DFT results

We ran HSE on Y$_{6}$Ga$_{2}$N [Fm$\bar{3}$m] and found that its unit cell volume is 864.7 Å³ and its number of formula units Z is 4.
When Li2GeSeS2 [Cc] is calculated with PET-MAD-S 1.6 (machine-learned potential), the unit cell volume (24 atoms) is 513.8 Å³ and the volume per atom is 21.41 Å³.
When V$_{2}$MnPd$_{9}$ [P4/mmm] is calculated with GGA-PBEsol, the unit cell volume is 170.0 Å³ and the number of atoms in the cell is 12.
When NaCuO$_{2}$ [C2/m] is calculated with SevenNet-l3i5 (machine-learned potential), the unit cell volume is 96.63 Å³ and the number of atoms in the cell is 8.
When Sc$_{2}$HfAl$_{2}$C$_{3}$O$_{2}$ [R3m] is calculated with r²SCAN, the unit cell volume (hexagonal axes) is 354.9 Å³, the number of atoms in the cell is 30 and the volume per atom is 11.83 Å³.
We ran SevenNet-l3i5 (machine-learned potential) on CsK$_{3}$Au$_{2}$Bi$_{2}$ [Pm] (remark: doubtful: it relaxed to a cell whose proportions differ from the given one's by over 8%) and found that its unit cell volume is 315.4 Å³ and its number of formula units Z is 1.
We ran PET-MAD-S 1.6+D3(BJ) (machine-learned potential) on CaAlSbO [P6$_{3}$mc] and found that its unit cell volume is 167.6 Å³ and its number of formula units Z is 2.
When Pb2HfSnO6 [P4mm] is calculated with MACE-MPA-0+D3(BJ) (machine-learned potential), the unit cell volume is 141.4 Å³ and the number of formula units Z is 1.
When Y2HfTiN2O4 [C2] is calculated with WC, the unit cell volume is 243.0 Å³, the number of formula units Z is 2 and the volume per atom is 12.15 Å³.
We ran GFN1-xTB (tight binding) on Si7Sn [I-42m] and found that its unit cell volume (16 atoms) is 366.7 Å³.
We ran SevenNet-0 (machine-learned potential) on cubic CsPbCl3 [Pm-3m] and found that its unit cell volume is 189.2 Å³ and its number of atoms in the cell is 5.
We ran GGA-PBEsol on CdZnPt$_{2}$F$_{12}$ [P$\bar{1}$] and found that its unit cell volume is 203.3 Å³ and its number of formula units Z is 1.